First-principles data

compound  symmetry  case  method  remark  result
V2K4O5Se2  C2/m  -  HSE  -  calculated E_gap 2.2 eV
La2Si2O7 (lanthanum disilicate)  C2/m  La-site Eu (EuLa), in the growth that favours it most  r²SCAN with HSE06 band edges  -  E_form at the VBM (q = +1) -0.29 eV; E_form at the VBM (q = 0) 0.42 eV; E_form at the VBM (q = -1) 4.24 eV
SnMgSi2O6  C2/c  -  r²SCAN  -  energy separation between the two highest valence bands 0.44 eV
Ho2SiO4S  Pbcm  -  r²SCAN  -  Ho a-axis RMS displacement at 298 K 0.067 Å; √⟨u_b²⟩ of Ho at 298 K 0.063 Å; square root of the c-axis mean-square displacement (MSD) of Ho at 298 K 0.072 Å; Si a-axis RMS displacement at 298 K 0.057 Å; √⟨u_b²⟩ of Si at 298 K 0.059 Å; square root of the c-axis mean-square displacement (MSD) of Si at 298 K 0.059 Å
Cu3Au (111)/molybdenum disilicide (001) (molybdenum disilicide type)  -  -  r²SCAN+rVV10  -  interfacial work of separation 3.09 J m-2; work of adhesion Wad (at most 2γ_metal) 3.09 J m-2; angle of contact 26 deg; equilibrium interface separation deq 1.79 Å
TaZr3Hf2N6  C2/m  -  r²SCAN  -  reflectivity (450 nm) 80 %; reflectivity (550 nm) 89 %; reflectivity (633 nm) 92 %; reflectivity (650 nm) 92 %
InSe3  P1  -  r²SCAN+rVV10  -  hole band mass in a direction inclined at 2° to [100] 0.36 m0; hole effective mass at 3° from the c axis 3.7 m0; effective mass of holes at 3° to the ac-plane normal 26 m0
BaPd(PO4)2  C2/m  interstitial Pd  r²SCAN with HSE06 band edges  further charges may be stable  ZPL of the conduction-band-to-defect transition (initial charge state +2) 1.36 eV; classical barrier for electron capture by multiphonon emission at a center of charge +2 0.18 eV
SnCo4Se8  F-43m  -  r²SCAN  -  single-crystal elastic constant C11 94.1 GPa; single-crystal elastic constant C12 54.6 GPa; single-crystal elastic constant C44 43.0 GPa
Mo6NaSe8  R-3  -  r²SCAN  -  (ρλ)_max (worst transport axis) 72.8 ×10⁻¹⁶ Ω m²
inverse spinel magnesium gallate  Imma  Mg antisite on the Ga site (MgGa), site 4a at 0 0 0  DD-RSH-CAM  further charges may be stable  (−/0) thermodynamic transition level above the valence band edge 2.01 eV; (−/0) thermodynamic transition level below the conduction band edge 4.12 eV
LiAsF6·H2O  Imma  -  r²SCAN  -  energy above the convex hull 0.0 meV atom⁻¹; cohesion energy 3.74 eV per atom; theoretical density 2.98 g/cm^3
HfVO4  P2/c  -  r²SCAN+U  -  single-crystal elastic constant C11 470 GPa; single-crystal elastic constant C12 151 GPa; single-crystal elastic constant C13 162 GPa; single-crystal elastic constant C22 324 GPa; single-crystal elastic constant C23 189 GPa; single-crystal elastic constant C33 434 GPa
VCdCsBr6  C2  -  r²SCAN+U+rVV10  -  zz component of the V electric-field-gradient tensor in its principal axis system 6.78 ×10²¹ V/m²; (Vxx − Vyy)/Vzz at the V site 0.62; absolute value of eQV_zz/h at the vanadium nucleus 8.52 MHz; frequency of the uppermost V NQR line 1.75 MHz
MnCo2S4  Fd-3m  -  r²SCAN  -  B/G 2.06; longitudinal sound velocity vL 6.19 km s⁻¹; S-wave velocity VS 3.36 km s⁻¹; average sound velocity 3.75 km s⁻¹; characteristic Debye temperature Θ 443 K; κph,min 1.1 W/(m K)
Os2Mg3O8  C2/m  -  r²SCAN  -  total magnetic moment per atom 0.0 μB per atom